First-principles data

* monoclinic ZrSeS (P2_1/m): a calculation of masses (PBEsol's bands fitted to HSE06's, without spin-orbit coupling) assured DOS mass m_d* for electrons from HSE06 1.17 m0